Simulation summary

r²SCAN predicts that Ti5Mo2Rh (Pbam, #55) has an intraband plasma frequency of 2.72 eV, an rms band velocity at the Fermi level of 2.47 ×10⁵ m/s, a ρλ of 18.7 ×10⁻¹⁶ Ω m², a minimum plasma frequency of 2.61 eV, a max. plasma freq. of 2.81 eV and a ρλ product along the best axis of 17.2 ×10⁻¹⁶ Ω m².